DFT results

## Hf2NiP2 in P63/mmc
r²SCAN results
compression modulus: 178 GPa